Calculated properties

formula; space group; method; remark; result
trigonal Li3Te2; P-3m1, trigonal; r2SCAN meta-GGA; -; volume of the conventional unit cell (10 atoms) 259.6 Å³
rhombohedral AuO2; R-3m, rhombohedral; rev-vdW-DF2; -; "volume of the conventional unit cell (hexagonal axes) 113.9 Å³; number of atoms in the cell 9"
NaCl-type SnSb; -; r2SCAN+D3(BJ); -; "volume of the conventional unit cell 226.5 Å³; number of formula units Z 4"
triclinic C15H13Cl2NO2; P-1, triclinic; r2SCAN+rVV10; -; volume of the conventional unit cell (66 atoms) 656.0 Å³
YTiFe2Co2; Imm2; DFT (PBE); doubtful; "volume of the conventional unit cell 171.0 Å³; number of formula units Z 2"
tetragonal Zn2SiGeP4; I-4, tetragonal; MACE-MPA-0 (machine-learned potential); -; "volume of the conventional unit cell 320.8 Å³; number of formula units Z 2; volume per atom 20.05 Å³"
triclinic C7H13N3O3; P-1, triclinic; r2SCAN+rVV10; -; "volume of the conventional unit cell 411.8 Å³; number of atoms in the cell 52; volume per atom 7.920 Å³"
trigonal In2BAsSb2; P3m1, trigonal; PET-OMat-S (machine-learned potential); -; "volume of the conventional unit cell 166.9 Å³; number of atoms in the cell 6"
orthorhombic Mn2Pd5In; Pbam, orthorhombic; r2SCAN meta-GGA; -; "volume of the conventional unit cell 247.8 Å³; number of formula units Z 2"
cubic MnN2; Pa-3, cubic; r2SCAN meta-GGA; -; "volume of the conventional unit cell 103.0 Å³; number of atoms in the cell 12"
monoclinic CaPdBr5; C2/c, monoclinic; r2SCAN+SOC; -; volume of the conventional unit cell (28 atoms) 853.2 Å³
rhombohedral Nb6V; R-3, rhombohedral; GFN1-xTB (tight binding); -; "volume of the conventional unit cell (hexagonal axes) 365.5 Å³; number of formula units Z 3"
monoclinic Hf2CoNiSi4; Pm, monoclinic; HSE06 hybrid DFT; -; volume of the conventional unit cell (Z = 1) 110.2 Å³
tetragonal Sc3In2N5; I4/mmm, tetragonal; PET-OMat-S (machine-learned potential); -; "volume of the conventional unit cell 243.0 Å³; number of atoms in the cell 20; volume per atom 12.15 Å³"
rhombohedral PdZrTe2; R-3m, rhombohedral; r2SCAN meta-GGA; -; volume of the conventional unit cell (hexagonal axes, 12 atoms) 296.8 Å³
trigonal GaAlP2; P3m1, trigonal; DFT (PBEsol); -; "volume of the conventional unit cell 81.14 Å³; number of formula units Z 1"